First-principles data

| Formula | Symmetry | Method | Result |
|---|---|---|---|
| rhombohedral Sc4Pt2CuZn | R-3m, rhombohedral | MACE-MPA-0 (machine-learned potential) | volume of the unit cell (hexagonal axes) 429.3 Å³; number of formula units Z 3 |
| Sc2TiGa | P4/mmm | r2SCAN+SOC | unit-cell volume 78.96 Å³; number of formula units Z 1; volume per atom 19.74 Å³ |
| orthorhombic RbAu2PSe4 | I222, orthorhombic | r2SCAN+D3(BJ)-ATM | unit cell volume 457.2 Å³; number of atoms in the cell 16; volume per atom 28.57 Å³ |
| tetragonal Ti3In | I4/mmm, tetragonal | SOGGA | unit cell volume (Z = 2) 138.7 Å³ |
| orthorhombic RaAg2GeO4 | I222, orthorhombic | r²SCAN | unit cell volume (16 atoms) 256.0 Å³ |
| Mg5Ag4Zn | P4/mmm | r²SCAN | cell volume V 178.9 Å³; number of formula units Z 1 |
| rhombohedral Ga3Al5Sb7As | R3m, rhombohedral | r²SCAN | volume of the unit cell (hexagonal axes) 1366 Å³; number of formula units Z 3; volume per atom 28.45 Å³ |
| tetragonal Sr4Zn | I4/mmm, tetragonal | LDA | cell volume 366.0 Å³; number of atoms in the cell 10 |
| hexagonal ScBN2 | P-6m2, hexagonal | rVV10 | unit-cell volume (Z = 1) 59.15 Å³; volume per atom 14.79 Å³ |
| monoclinic molybdenum pentafluoride | C2/c, monoclinic | LDA | volume of the conventional unit cell 289.5 Å³; number of atoms in the cell 24 |
| orthorhombic MnPd5 | Amm2, orthorhombic | GGA-PBEsol | volume of the conventional unit cell 173.6 Å³; number of formula units Z 2 |
| LaYO3 | P3m1 | revPBE | cell volume V 77.48 Å³; number of formula units Z 1 |
| Zr3MnAl3Si2 | P-62m | SevenNet-l3i5 (machine-learned potential) | unit cell volume 151.7 Å³; number of formula units Z 1; volume per atom 16.85 Å³ |
| monoclinic Cu2InScO4 | P2/m, monoclinic | GGA-PBEsol | volume of the unit cell 105.0 Å³; number of formula units Z 1 |
| tetragonal DyCuNiGe2 | I-4m2, tetragonal | MACE-MPA-0 (machine-learned potential) | conventional cell volume (Z = 2) 165.4 Å³ |
| rhombohedral Sb5Te11 | R-3m, rhombohedral | rev-vdW-DF2 | cell volume V (hexagonal axes) 1592 Å³; number of atoms in the cell 48; volume per atom 33.17 Å³ |